DFT results

1. Pd2Cu2Sn [C2/m], +3% biaxial strain in the (001) plane: LAK DOS within ~0.2 eV of EF 0.364 states/eV per atom
2. CoNi [Fd3̄m, No. 227]: r2SCAN heat of formation 0.02 eV per atom
3. AsPO₄ [Pnma, No. 62]: r²SCAN+rVV10 G-modulus 27.0 GPa, Young's modulus 67.4 GPa, Poisson ratio (ν) 0.25, calculated density 3.79 g cm⁻³, bulk modulus under hydrostatic loading 32.9 GPa, elastic anisotropy index Aᵁ 2.3
4. BaIr₂Si₂ [P2₁/c, No. 14], arsenic dissolved at low concentration: r2SCAN (remark: it replaces Si; with a chemical potential of -1.85 eV for the replaced atom) enthalpy of solution from the pure element -1.35 eV
5. MnCoGa₂ [I4/mmm, No. 139]: r²SCAN + spin-orbit coupling Co orbital moment for magnetization along the c axis 0.047 μ_B, Co orbital magnetic moment (spin quantization axis along a) 0.070 μ_B
6. La₂GaN₃ [C2/c, No. 15], valence-band holes: HSE06 + spin-orbit coupling Seebeck coefficient (1e+18 cm⁻³ doping, 900 K) 744 μV/K, Seebeck coefficient (1e+19 cm⁻³ doping, 900 K) 545 μV/K, Seebeck coefficient (1e+20 cm⁻³ doping, 900 K) 349 μV/K, Seebeck coefficient (1e+21 cm⁻³ doping, 900 K) 167 μV/K
7. L-Mg₂NF, N-on-F antisite defect: r²SCAN with HSE06 band edges (0/−) charge transition level above the VBM 1.22 eV, (0/−) charge transition level below the CBM 2.38 eV, (−/2−) charge transition level above the VBM 2.12 eV, (−/2−) charge transition level below the CBM 1.48 eV
8. ZnGeO₃ [C2/c, No. 15]: r2SCAN Vzz at the Ge nucleus -9.16 ×10²¹ V/m², electric field gradient asymmetry η at the germanium nucleus 0.35, Ge quadrupolar coupling constant CQ (absolute value) 43.4 MHz, highest NQR transition frequency for Ge 7.17 MHz
9. LuMnO₃ [P6₃cm, No. 185]: r²SCAN+U bulk modulus B 175 GPa
10. HfFe₆Ge₆ [P6/mmm, No. 191]: r2SCAN σ_abs/V for a small spherical nanoparticle in water at λ = 400–700 nm 11 μm²/μm³, σ_abs/V for a small spherical nanoparticle in water at λ = 700–1350 nm 4.4 μm²/μm³
11. RbTl₂(CO₃)₂ [P1̄, No. 2]: r²SCAN+rVV10 V/N 16.1 Å³/atom
12. Tl₄RhSbCl₁₂ [P4/mmm, No. 123]: HSE06 calculated energy gap including spin-orbit interaction 1.42 eV
13. Ba₂BrCl₃ [P4̄m2, No. 115]: r²SCAN+rVV10 heat of formation -2.88 eV per atom
14. α-K₂Te₂: r²SCAN+rVV10 and r²SCAN maximum e33 over all directions 0.02 C m⁻², maximum longitudinal piezoelectric strain constant 1.4 pC/N, maximum shear piezoelectric coefficient d 2.8 pC/N, absolute value of the hydrostatic piezoelectric charge coefficient 0.0 pC/N, maximum longitudinal piezoelectric voltage coefficient g33* 32.6 mV m/N, square of the maximum thickness-mode electromechanical coupling factor 0.0 %
15. Li3SbS3 [Pna21]: r2SCAN frequency ω of the strongest infrared-active mode 293 1/cm, highest infrared intensity among the vibrational modes 485 km/mol, combined IR intensity of all vibrational modes 2978 km/mol, largest ωLO among the polar modes 446 1/cm
16. CaV₄O₁₀ [Pmm2, No. 25]: r²SCAN+U average on-site IFC (Ca) 117 N/m, average on-site IFC (V) 595 N/m, average on-site IFC (O) 253 N/m